First-principles data

[GGA-PBE] CuPtDyGe2 [P4/nmm]: conventional cell volume = 180.8 Å³, number of formula units Z = 2, volume per atom = 18.08 Å³
[GGA-PBEsol] LaSb2 [Cmmm]: conventional cell volume = 341.2 Å³, number of formula units Z = 4
[DFT-LDA] α-W: conventional cell volume = 30.78 Å³, number of atoms in the cell = 2
[r²SCAN] Al2MnTe4 [Amm2]: conventional cell volume (14 atoms) = 449.0 Å³
[GGA-PBEsol] AlBAs2 [R3m]: conventional cell volume (hexagonal axes) = 218.1 Å³, number of formula units Z = 3
[r2SCAN+rVV10] Al2PSb [P-4m2]: conventional cell volume = 98.07 Å³, number of atoms in the cell = 4
[GGA-PBEsol] SnHgAu2Se4 [I-42m]: conventional cell volume = 435.8 Å³, number of formula units Z = 2
[HSE] ThAl2CaO6 [Pmn2_1]: conventional cell volume (20 atoms) = 209.0 Å³